First-principles data

With rev-vdW-DF2, we obtain for InGeTe3 [P-31m] (-0.5% biaxial strain in the (0001) plane) a cell volume per atom of 32 Å³ per atom.
Calculations on Na2CaBiH [P4/mmm] with r²SCAN yield a cell volume per atom of 23 Å³ per atom.
With GGA-PBEsol, we obtain for Nb2CuAg3 [P-6m2] a cell volume per atom of 16 Å³ per atom.
Calculations on FrRbAg2Te2 [P-3m1] with r²SCAN yield a cell volume per atom of 37 Å³ per atom.
Calculations on Ti4Ga3Hg [I4/mmm] with r²SCAN yield a cell volume per atom of 16 Å³ per atom.
Calculations on VMo3 [Fm-3m] (at 7.5 GPa) with r²SCAN yield a cell volume per atom of 15 Å³ per atom.
With GGA-PBEsol, we obtain for V2CH2 [P-3m1] a cell volume per atom of 7 Å³ per atom.
With r²SCAN+U, we obtain for Ba2MgMo4O10(SeO3)4 [P1] a cell volume per atom of 15 Å³ per atom.